| Compound | Symmetry | Functional | Result |
|---|---|---|---|
| rhombohedral Ga3B2As4Sb | R3m, #160 | r2SCAN | unit cell volume (hexagonal axes, 30 atoms) 600.6 Å³; volume per atom 20.02 Å³ |
| cubic Sb5Se8 | F-43m, #216 | r2SCAN+rVV10 | volume of the unit cell (Z = 4) 1615 Å³ |
| orthorhombic Nb3N5 | Cmcm, #63 | PBE0+SOC | conventional cell volume 405.0 Å³; number of formula units Z 4 |
| rock-salt chromium nitride | Fm-3m, #225 | revTPSS | unit cell volume 69.52 Å³; number of atoms in the cell 8 |
| CuZn2Ga | Pmm2 | LDA | unit cell volume (Z = 1) 53.28 Å³ |
| Pt4Sb | I4/m | LAK | unit cell volume 173.3 Å³; number of formula units Z 2 |
| trigonal TlGaAlP3 | P3m1, #156 | SCAN+rVV10 | cell volume 133.4 Å³; number of atoms in the cell 6; volume per atom 22.23 Å³ |
| cubic Mn2CoGe | F-43m, #216 | r2SCAN | unit cell volume 211.1 Å³; number of atoms in the cell 16; volume per atom 13.19 Å³ |
| orthorhombic BaSrAu3Pb4As | Pmm2, #25 | MS-PBEl | unit cell volume 284.4 Å³; number of atoms in the cell 10; volume per atom 28.45 Å³ |
| η-uranium(VI) oxide | - | r2SCAN+rVV10 | cell volume (16 atoms) 211.4 Å³ |
| trigonal HfSSe | P-3m1, #164 | rVV10 | cell volume (6 atoms) 145.3 Å³ |
| D024 ZrPd3 | - | EAM (force field) | unit cell volume (16 atoms) 274.3 Å³; volume per atom 17.14 Å³ |